{"formula": "GaAl2Sb3", "sg": "Cc", "case": "at a temperature of 300 K", "xc": "r2SCAN+rVV10", "κ_lat [W m-1 K-1]": 41, "isotope-pure lattice thermal conductivity (LTC) [W m-1 K-1]": 42, "lattice thermal conductivity at a grain size of 100 nm [W m-1 K-1]": 8.5, "lattice thermal diffusivity [mm²/s]": 31, "CV/V [MJ/(m³ K)]": 1.32, "heat-capacity-weighted anharmonic linewidth (% of frequency)": 0.38}
{"formula": "Sr2MgMoO6", "sg": "P21/c", "case": "at a temperature of 300 K", "xc": "r²SCAN", "κ_lat [W m-1 K-1]": 2.6, "isotope-pure lattice thermal conductivity (LTC) [W m-1 K-1]": 2.6, "lattice thermal conductivity at a grain size of 100 nm [W m-1 K-1]": 2.3, "lattice thermal diffusivity [mm²/s]": 0.98, "CV/V [MJ/(m³ K)]": 2.65, "heat-capacity-weighted anharmonic linewidth (% of frequency)": 3.2}
{"formula": "ZnAl2Te2Se2", "sg": "P1", "case": "at 600 K", "xc": "r2SCAN+rVV10", "phononic part of the thermal conductivity for heat flow along the crystallographic a axis [W m-1 K-1]": 3.2, "lattice thermal conductivity along [010] [W m-1 K-1]": 3.4, "phonon thermal conductivity parallel to c [W m-1 K-1]": 3.9}
{"formula": "TlInS2-III", "sg": "P63/mmc", "case": "at a temperature of 300 K", "xc": "r²SCAN", "phononic part of the thermal conductivity for heat flow along the crystallographic a axis [W m-1 K-1]": 1.5, "lattice thermal conductivity along [010] [W m-1 K-1]": 1.5, "phonon thermal conductivity parallel to c [W m-1 K-1]": 0.91}
{"formula": "wadeite-type Rb2SnSi3O9", "case": "at a temperature of 300 K", "xc": "r²SCAN", "κ_lat [W m-1 K-1]": 2.5, "isotope-pure lattice thermal conductivity (LTC) [W m-1 K-1]": 2.5, "lattice thermal conductivity at a grain size of 100 nm [W m-1 K-1]": 1.9, "lattice thermal diffusivity [mm²/s]": 1.2, "CV/V [MJ/(m³ K)]": 2.00, "heat-capacity-weighted anharmonic linewidth (% of frequency)": 2.4}
{"formula": "A-type Eu2O3", "sg": "P-3m1", "case": "at a temperature of 600 K", "xc": "r²SCAN", "phononic part of the thermal conductivity for heat flow along the crystallographic a axis [W m-1 K-1]": 3.3, "lattice thermal conductivity along [010] [W m-1 K-1]": 3.3, "phonon thermal conductivity parallel to c [W m-1 K-1]": 3.1}
{"formula": "Sr3V(BO3)3", "sg": "R-3", "case": "at a temperature of 600 K", "xc": "r2SCAN+U", "κ_lat [W m-1 K-1]": 1.5, "isotope-pure lattice thermal conductivity (LTC) [W m-1 K-1]": 1.5, "lattice thermal conductivity at a grain size of 100 nm [W m-1 K-1]": 1.4, "lattice thermal diffusivity [mm²/s]": 0.48, "CV/V [MJ/(m³ K)]": 3.04, "heat-capacity-weighted anharmonic linewidth (% of frequency)": 5.3}
{"formula": "Cs2PtCl4", "sg": "P4/mmm", "case": "at a temperature of 300 K", "xc": "r2SCAN+rVV10", "phononic part of the thermal conductivity for heat flow along the crystallographic a axis [W m-1 K-1]": 0.75, "lattice thermal conductivity along [010] [W m-1 K-1]": 0.75, "phonon thermal conductivity parallel to c [W m-1 K-1]": 0.96}